{"formula": "RbAlF4", "sg": "P4/mmm, tetragonal", "xc": "r2SCAN", "unit cell volume [Å³]": 83.60, "number of atoms in the cell": 6}
{"formula": "CaTlAlS4", "sg": "Cmcm", "xc": "r2SCAN", "unit cell volume [Å³]": 689.1, "number of formula units Z": 4}